DFT results

Crystal & Symmetry & Functional & Result \\
\hline
NaLaPd2In4 & Amm2 & DFT (r2SCAN) & colour parameter L* 78; a* 0.00; CIELAB b* (+ yellow, − blue) -1; chroma (C*ab) 1 \\
monoclinic DyTbK2S4 & #10 & r2SCAN+rVV10 shifted to the HSE06 gap & static refractive index n(0) 2.16; high-frequency dielectric constant 4.68; RI at 589 nm 2.26; optical birefringence (λ → ∞) 0.105; Δn at 589 nm 0.133; Abbe number 15 \\
tetragonal Ni6Fe6CoMn3 & #107 & DFT (PBEsol) & cell volume per atom 10.9 Å³ per atom \\
PtSO4 & P42/m & DFT (r2SCAN) & centroid of the Pt-projected phonon DOS 143 cm⁻¹; centroid of the S-projected phonon DOS 671 cm⁻¹; centroid of the O-projected phonon DOS 555 cm⁻¹ \\